Simulation summary

At the r²SCAN level, Pb2YAgSe4 (C2/m) shows a cell volume of 432.8 Å³ and a number of atoms in the cell of 16.
At the r²SCAN level, V₅Si (Cmmm) shows a unit cell volume (Z = 2) of 156.7 Å³.
At the PBEsol+D3 level, CdIn₂SnN₄ (I4̄2m) shows a volume of the unit cell (16 atoms) of 250.4 Å³.
At the r2SCAN+D4 level, Bi4Te4SeS (P2/m) shows a unit cell volume of 327.0 Å³ and a number of formula units Z of 1.
At the r²SCAN level, NaAlGe (R3̄m) shows a volume of the unit cell (hexagonal axes, 18 atoms) of 393.8 Å³.
According to MACE-MPA-0 (machine-learned potential), HfPd₄Zn₅ (P4/mmm) has a cell volume of 151.8 Å³ and a number of formula units Z of 1.
According to GGA-PBEsol, TaVCu6Zn4 (I4/mmm) has a unit cell volume (Z = 2) of 303.6 Å³.
At the r²SCAN level, Sc₆TeO₁₂ (R3̄) shows a unit cell volume (hexagonal axes, Z = 3) of 647.5 Å³ and a volume per atom of 11.36 Å³.
According to GGA-PBEsol, NbCo6Ag5 (Cmmm) has a cell volume V (Z = 2) of 324.6 Å³ and a volume per atom of 13.53 Å³.
At the GGA-PBEsol level, TiAl (P6̄m2) shows a unit cell volume (Z = 1) of 32.38 Å³.
According to r2SCAN+rVV10, NaC3H2O3N3·H2O (P-1) has a volume of the conventional unit cell (Z = 2) of 283.2 Å³ and a volume per atom of 9.440 Å³.
At the GGA-PBE level, ZrS₂ (I4₁/amd) shows a cell volume V of 291.3 Å³ and a number of formula units Z of 4.
At the r2SCAN+rVV10 level, Li₂B₂S₅ (Cmcm) shows a cell volume V (36 atoms) of 690.8 Å³.
According to r²SCAN, RhAs₂ (P2₁/c) has a cell volume (12 atoms) of 209.8 Å³.
According to r2SCAN+rVV10, Ba₃In₂Sn₂Br₂ (P6₃/mmc) has a cell volume V (Z = 2) of 632.5 Å³.
According to SevenNet-0 (machine-learned potential), SnO2 (P6222) has a cell volume V (9 atoms) of 210.5 Å³.
At the LDA level, Ca3ZnO4 (Imm2) shows a volume of the unit cell (16 atoms) of 233.1 Å³.
According to r²SCAN, Ir₅Ge₇ (I4mm) has a volume of the unit cell of 395.5 Å³, a number of atoms in the cell of 24 and a volume per atom of 16.48 Å³.
According to r²SCAN, MoAu₃ (I4/mmm) has a conventional cell volume of 139.3 Å³, a number of atoms in the cell of 8 and a volume per atom of 17.41 Å³.
According to GGA-PBE, Rb2PdC2 (P-3m1) has a cell volume of 136.5 Å³ and a number of formula units Z of 1.
At the r2SCAN+SOC level, Ta₃W₂Mo (P2/m) shows a volume of the conventional unit cell of 100.7 Å³ and a number of formula units Z of 1.
According to r2SCAN+D3(BJ)-ATM, ZnGa₂O₄ (Cmcm) has a volume of the unit cell (Z = 4) of 263.2 Å³ and a volume per atom of 9.399 Å³.
According to BEEF-vdW, AuSnBi (I4mm) has a unit cell volume of 160.5 Å³ and a number of formula units Z of 2.
At the optB88-vdW level, ordered GaP₀.₇₅As₀.₂₅ (Amm2) shows a unit-cell volume of 351.6 Å³ and a number of atoms in the cell of 16.
According to PBE+D3(BJ), WSTe (R3m) has a volume of the unit cell (hexagonal axes, 9 atoms) of 185.1 Å³.
According to MACE-MPA-0 (machine-learned potential), Cd₂HgTe₃ (Imm2) has a conventional cell volume (12 atoms) of 442.3 Å³.
At the vdW-DF-cx level, Si-II shows a conventional cell volume (4 atoms) of 62.12 Å³.
According to LDA, zinc blende PbSe has a volume of the unit cell (8 atoms) of 304.5 Å³.
According to SevenNet-l3i5 (machine-learned potential), Hg₃SSeTe (P3m1) has a unit-cell volume of 189.4 Å³ and a number of formula units Z of 1.
At the r²SCAN level, rock salt ThGe shows a unit cell volume of 226.2 Å³ and a number of atoms in the cell of 8.
According to MACE-MPA-0 (machine-learned potential), MgZrPd2 (I-4m2) has a unit cell volume (32 atoms) of 569.7 Å³ and a volume per atom of 17.80 Å³.
At the LDA level, LaLiSTe (R3̄m) shows a unit-cell volume (hexagonal axes, 24 atoms) of 624.2 Å³.